[vdW-DF-cx] ErAsTe (Pnma, no. 62) (remark: 4f moments left out): net magnetic moment μ = 0.00 μB/atom
[r2SCAN+rVV10 shifted to the HSE06 gap] TlHIBr (R3m): threshold energy for direct absorption of 1 per micrometer = 4.28 eV, calculated onset energy in excess of the band gap Eg = 0.35 eV, threshold energy for direct absorption of 10 per micrometer = 4.38 eV, linear absorption coefficient (direct transitions, 589 nm) = 0.00 per μm, ideal solar conversion efficiency of a 0.5 micron thick PV cell without phonon-assisted absorption = 0.0 %
[r2SCAN] Sc3SnN (Pm-3m, no. 221): real part of the dielectric constant at a wavelength of 633 nm = -0.14, Im(ε) at 633 nm = 8.5
[r2SCAN with HSE06 band edges] monoclinic wolframite ScNbO4, point defect O_i, in the growth limit that most favours this defect: formation energy (charge +1, Fermi level at VBM) = 1.42 eV, formation energy (charge 0, Fermi level at VBM) = 2.70 eV, formation energy (charge -1, Fermi level at VBM) = 5.52 eV, formation energy (charge -2, Fermi level at VBM) = 7.60 eV
[r2SCAN+rVV10] SiTeSe (I212121, no. 24): density = 4.41 g/cm3, energy above the convex hull of competing phases = 18 meV/atom, cohesive energy Ec = 3.62 eV/atom
[r2SCAN] Ti3Ni2Al (Pmc21, no. 26): N(EF) = 0.59 per eV per atom
[r2SCAN] SrEr2O4 (Pnma, no. 62): number of 5d electrons per erbium atom in filled states = 1.3, VBM-referenced center of mass of the occupied Er 5d partial DOS = -2.09 eV, number of 2p electrons per oxygen atom in filled states = 5.0, VBM-referenced center of mass of the occupied O 2p partial DOS = -1.46 eV
[r2SCAN+rVV10] SmBi (Fm-3m, no. 225): Bader partial charge averaged over Sm sites = 1.56 e, Bader partial charge averaged over Bi sites = -1.56 e
[r2SCAN] Zr3Pd2PtZn3 (P-62m): K0 = 145 GPa
[r2SCAN] MoNi2 (Fd-3m, no. 227) (remark: doubtful: two programs disagree under PBEsol): Drude plasma energy ħω_p averaged over directions = 1.718 eV, ρ × λ (directional average) = 23.96 10⁻¹⁶ Ω m²
[r2SCAN+rVV10] Rb2YPuTe4 (P2/m, no. 10): mn* at 17° to the bc-plane normal = 18 m₀, electron effective mass along the b axis = 23 m₀
[HSE06 + SOC] Ca2P2Se6 (P21/c, no. 14), hole carriers: Seebeck coefficient at 600 K and a carrier concentration of 1e+18 cm⁻³ = 744 uV/K, Seebeck coefficient at 600 K and a carrier concentration of 1e+19 cm⁻³ = 546 uV/K, Seebeck coefficient at 600 K and a carrier concentration of 1e+20 cm⁻³ = 348 uV/K, Seebeck coefficient at 600 K and a carrier concentration of 1e+21 cm⁻³ = 152 uV/K